First-principles data

formula & space group & method & result \\
\hline
Au$_2$Lu & #139 & r2SCAN meta-GGA & ρ$_{el}$-ph (T = 300 K, lowest-resistivity direction) 7.20 μΩ cm \\
In$_5$RhTh & #123 & DFT (PBEsol) & ρ$_{el}$-ph (T = 300 K, lowest-resistivity direction) 13.07 μΩ cm; ratio of the largest to the smallest principal resistivity 1.88; Ziman resistivity ρ$_e$-ph at T = 77 K 3.08 μΩ cm; phonon-limited temperature coefficient of resistivity α (300 K) 0.35 % per K; Drude relaxation time at 300 K 12.1 fs; Drude plasma frequency ω$_p$ from PBEsol 5.12 eV \\
Rh$_4$Ca$_3$Ge$_4$ & #217 & DFT (PBEsol) & ρ$_{el}$-ph (T = 300 K, lowest-resistivity direction) 67.06 μΩ cm; ratio of the largest to the smallest principal resistivity 1.00; Ziman resistivity ρ$_e$-ph at T = 77 K 11.52 μΩ cm; phonon-limited temperature coefficient of resistivity α (300 K) 0.36 % per K; Drude relaxation time at 300 K 11.4 fs; Drude plasma frequency ω$_p$ from PBEsol 2.53 eV \\
inverse perovskite SnLa$_3$N & - & DFT (PBEsol) & ρ$_{el}$-ph (T = 300 K, lowest-resistivity direction) 39.81 μΩ cm; ratio of the largest to the smallest principal resistivity 1.00; Ziman resistivity ρ$_e$-ph at T = 77 K 7.56 μΩ cm; phonon-limited temperature coefficient of resistivity α (300 K) 0.36 % per K; Drude relaxation time at 300 K 7.3 fs; Drude plasma frequency ω$_p$ from PBEsol 4.11 eV \\
cubic perovskite PdSrH$_3$ & - & DFT (PBEsol) & ρ$_{el}$-ph (T = 300 K, lowest-resistivity direction) 4.93 μΩ cm; ratio of the largest to the smallest principal resistivity 1.00; Ziman resistivity ρ$_e$-ph at T = 77 K 0.23 μΩ cm; phonon-limited temperature coefficient of resistivity α (300 K) 0.77 % per K; Drude relaxation time at 300 K 31.9 fs; Drude plasma frequency ω$_p$ from PBEsol 5.58 eV \\
NaAuZn & P4/nmm & DFT (PBEsol) & ρ$_{el}$-ph (T = 300 K, lowest-resistivity direction) 13.79 μΩ cm; ratio of the largest to the smallest principal resistivity 3.32; 300 K nanowire resistivity for a square cross section 8 nm on a side 27.4 μΩ cm \\
Pd5SnP & P4/mmm & DFT (PBEsol) & ρ$_{el}$-ph (T = 300 K, lowest-resistivity direction) 16.60 μΩ cm; ratio of the largest to the smallest principal resistivity 1.20; 300 K nanowire resistivity for a square cross section 8 nm on a side 33.6 μΩ cm \\
ZnY$_2$Si$_3$ & #187 & DFT (PBEsol) & ρ$_{el}$-ph (T = 300 K, lowest-resistivity direction) 12.72 μΩ cm; ratio of the largest to the smallest principal resistivity 2.28; Ziman resistivity ρ$_e$-ph at T = 77 K 1.98 μΩ cm; phonon-limited temperature coefficient of resistivity α (300 K) 0.39 % per K; Drude relaxation time at 300 K 26.8 fs; Drude plasma frequency ω$_p$ from PBEsol 3.42 eV \\
rocksalt InSe & - & DFT (PBEsol) & ρ$_{el}$-ph (T = 300 K, lowest-resistivity direction) 36.19 μΩ cm; ratio of the largest to the smallest principal resistivity 1.00; Ziman resistivity ρ$_e$-ph at T = 77 K 7.90 μΩ cm; phonon-limited temperature coefficient of resistivity α (300 K) 0.34 % per K; Drude relaxation time at 300 K 2.9 fs; Drude plasma frequency ω$_p$ from PBEsol 6.79 eV \\
Sc3Ir3SnP2 & P-62m & r2SCAN meta-GGA & ρ$_{el}$-ph (T = 300 K, lowest-resistivity direction) 13.74 μΩ cm; ratio of the largest to the smallest principal resistivity 8.47; electrical resistivity due to phonon scattering at 77 K, calculated with Ziman's formula and the r2SCAN functional 4.83 μΩ cm; temperature coefficient of resistivity (TCR) due to electron-phonon scattering at 300 K, calculated with r2SCAN 0.37 % per K; r2SCAN Drude scattering time τ at 300 K 13.2 fs; unscreened plasma frequency ω$_p$ from the r²SCAN functional 3.33 eV \\
TiGaAl2 & I4/mmm & DFT (PBEsol) & ρ$_{el}$-ph (T = 300 K, lowest-resistivity direction) 9.73 μΩ cm; ratio of the largest to the smallest principal resistivity 1.15; 300 K nanowire resistivity for a square cross section 8 nm on a side 29.0 μΩ cm; phonon-limited mass resistivity at 300 K 46.4 μΩ cm g/cm³ \\
Mo$_3$MgN$_4$ & #166 & DFT (PBEsol) & ρ$_{el}$-ph (T = 300 K, lowest-resistivity direction) 17.13 μΩ cm; ratio of the largest to the smallest principal resistivity 153.50; Ziman resistivity ρ$_e$-ph at T = 77 K 2.46 μΩ cm; phonon-limited temperature coefficient of resistivity α (300 K) 0.42 % per K; Drude relaxation time at 300 K 7.6 fs; Drude plasma frequency ω$_p$ from PBEsol 5.00 eV \\
Sn$_3$BaLi & #107 & r2SCAN meta-GGA & ρ$_{el}$-ph (T = 300 K, lowest-resistivity direction) 25.21 μΩ cm; ratio of the largest to the smallest principal resistivity 13.38; electrical resistivity due to phonon scattering at 77 K, calculated with Ziman's formula and the r2SCAN functional 8.40 μΩ cm; temperature coefficient of resistivity (TCR) due to electron-phonon scattering at 300 K, calculated with r2SCAN 0.34 % per K; r2SCAN Drude scattering time τ at 300 K 6.3 fs; unscreened plasma frequency ω$_p$ from the r²SCAN functional 4.60 eV \\
CuLi$_2$Si$_2$ & #141 & DFT (PBEsol) & ρ$_{el}$-ph (T = 300 K, lowest-resistivity direction) 9.86 μΩ cm; ratio of the largest to the smallest principal resistivity 1.44; Ziman resistivity ρ$_e$-ph at T = 77 K 0.92 μΩ cm; phonon-limited temperature coefficient of resistivity α (300 K) 0.42 % per K; Drude relaxation time at 300 K 16.7 fs; Drude plasma frequency ω$_p$ from PBEsol 5.17 eV \\
NiBeSi & F-43m & DFT (PBEsol) & ρ$_{el}$-ph (T = 300 K, lowest-resistivity direction) 14.57 μΩ cm; ratio of the largest to the smallest principal resistivity 1.00; Ziman resistivity ρ$_e$-ph at T = 77 K 2.37 μΩ cm; phonon-limited temperature coefficient of resistivity α (300 K) 0.38 % per K; Drude relaxation time at 300 K 4.6 fs; Drude plasma frequency ω$_p$ from PBEsol 8.59 eV \\
ScTa2C3 & P-3m1 & DFT (PBEsol) & ρ$_{el}$-ph (T = 300 K, lowest-resistivity direction) 17.06 μΩ cm; ratio of the largest to the smallest principal resistivity 1.32; Ziman resistivity ρ$_e$-ph at T = 77 K 2.25 μΩ cm; phonon-limited temperature coefficient of resistivity α (300 K) 0.46 % per K; Drude relaxation time at 300 K 8.9 fs; Drude plasma frequency ω$_p$ from PBEsol 5.19 eV \\